Computed values

Within DFT-r2SCAN, infinite-layer SrCuO2 (P4/mmm, no. 123) is found to have a bulk over shear modulus of 1.68, a longitudinal sound speed of 6.23 km/s, a transverse sound speed of 3.59 km/s, a mean sound speed of 3.98 km/s, a Debye temperature of 502 K and a minimum lattice thermal conductivity of 1.3 W/(m K).
Au2S (aurous sulfide) (Pn-3m, no. 224) was studied in DFT-r2SCAN, where its bulk over shear modulus equals 16.6, its longitudinal sound speed equals 2.96 km/s, its transverse sound speed equals 0.70 km/s, its mean sound speed equals 0.80 km/s, its Debye temperature equals 82 K and its minimum lattice thermal conductivity equals 0.29 W/(m K).
Ag2PbO2 (C2/c) was studied in DFT-r2SCAN, where its bulk over shear modulus equals 3.02, its longitudinal sound speed equals 2.86 km/s, its transverse sound speed equals 1.37 km/s, its mean sound speed equals 1.54 km/s, its Debye temperature equals 176 K and its minimum lattice thermal conductivity equals 0.46 W/(m K).
Within DFT-r2SCAN, Ce2Rh15Si7 (Pm-3m) (remark: metallic, and in good metals electrons carry most of the heat) is found to have a bulk over shear modulus of 3.39, a longitudinal sound speed of 5.64 km/s, a transverse sound speed of 2.60 km/s, a mean sound speed of 2.93 km/s, a Debye temperature of 358 K and a minimum lattice thermal conductivity of 1.0 W/(m K).
CaY15O24 (C2, no. 5) was studied in DFT-r2SCAN (remark: metallic, and in good metals electrons carry most of the heat), where its bulk over shear modulus equals 2.48, its longitudinal sound speed equals 6.72 km/s, its transverse sound speed equals 3.44 km/s, its mean sound speed equals 3.85 km/s, its Debye temperature equals 465 K and its minimum lattice thermal conductivity equals 1.2 W/(m K).
Within r2SCAN+U, BaBiCoO4 (P-1, no. 2) is found to have a bulk over shear modulus of 1.87, a longitudinal sound speed of 2.93 km/s, a transverse sound speed of 1.64 km/s, a mean sound speed of 1.82 km/s, a Debye temperature of 205 K and a minimum lattice thermal conductivity of 0.49 W/(m K).
Within DFT-r2SCAN, Ba2NiGe3 (Fmmm, no. 69) (remark: metallic, and in good metals electrons carry most of the heat) is found to have a bulk over shear modulus of 1.57, a longitudinal sound speed of 4.11 km/s, a transverse sound speed of 2.41 km/s, a mean sound speed of 2.67 km/s, a Debye temperature of 268 K and a minimum lattice thermal conductivity of 0.56 W/(m K).
CaMnSe2 (R-3m, no. 166) was studied in DFT-r2SCAN, where its bulk over shear modulus equals 1.78, its longitudinal sound speed equals 4.82 km/s, its transverse sound speed equals 2.73 km/s, its mean sound speed equals 3.04 km/s, its Debye temperature equals 318 K and its minimum lattice thermal conductivity equals 0.71 W/(m K).
La3ScIn4 (P4/mmm, no. 123) was studied in DFT-r2SCAN (remark: metallic, and in good metals electrons carry most of the heat), where its bulk over shear modulus equals 2.18, its longitudinal sound speed equals 3.64 km/s, its transverse sound speed equals 1.94 km/s, its mean sound speed equals 2.17 km/s, its Debye temperature equals 211 K and its minimum lattice thermal conductivity equals 0.45 W/(m K).
C13H13NO2 (P2_1, no. 4) was studied in r2SCAN+rVV10, where its bulk over shear modulus equals 2.60, its longitudinal sound speed equals 3.77 km/s, its transverse sound speed equals 1.90 km/s, its mean sound speed equals 2.13 km/s, its Debye temperature equals 304 K and its minimum lattice thermal conductivity equals 0.97 W/(m K).
LaRh6GeAs3 (P-6m2, no. 187) was studied in DFT-r2SCAN (remark: metallic, and in good metals electrons carry most of the heat), where its bulk over shear modulus equals 2.83, its longitudinal sound speed equals 5.26 km/s, its transverse sound speed equals 2.58 km/s, its mean sound speed equals 2.89 km/s, its Debye temperature equals 343 K and its minimum lattice thermal conductivity equals 0.92 W/(m K).
Within r2SCAN+rVV10, SrCoGe (P4/nmm, no. 129) (remark: metallic, and in good metals electrons carry most of the heat) is found to have a bulk over shear modulus of 1.20, a longitudinal sound speed of 3.49 km/s, a transverse sound speed of 2.19 km/s, a mean sound speed of 2.42 km/s, a Debye temperature of 250 K and a minimum lattice thermal conductivity of 0.53 W/(m K).
Within r2SCAN+rVV10, MnNb2S6 (C2/m, no. 12) is found to have a bulk over shear modulus of 1.53, a longitudinal sound speed of 4.52 km/s, a transverse sound speed of 2.67 km/s, a mean sound speed of 2.96 km/s, a Debye temperature of 328 K and a minimum lattice thermal conductivity of 0.76 W/(m K).
Within DFT-r2SCAN, Hf3Zr2Co2 (C2/m, no. 12) (remark: metallic, and in good metals electrons carry most of the heat) is found to have a bulk over shear modulus of 2.38, a longitudinal sound speed of 4.17 km/s, a transverse sound speed of 2.16 km/s, a mean sound speed of 2.42 km/s, a Debye temperature of 270 K and a minimum lattice thermal conductivity of 0.66 W/(m K).
Within r2SCAN+rVV10, Sr4CaSe5 (I4/mmm) is found to have a bulk over shear modulus of 1.50, a longitudinal sound speed of 4.52 km/s, a transverse sound speed of 2.68 km/s, a mean sound speed of 2.97 km/s, a Debye temperature of 286 K and a minimum lattice thermal conductivity of 0.58 W/(m K).
Within DFT-r2SCAN, garnet Li3Nd3W2O12 is found to have a bulk over shear modulus of 1.82, a longitudinal sound speed of 5.82 km/s, a transverse sound speed of 3.27 km/s, a mean sound speed of 3.64 km/s, a Debye temperature of 471 K and a minimum lattice thermal conductivity of 1.3 W/(m K).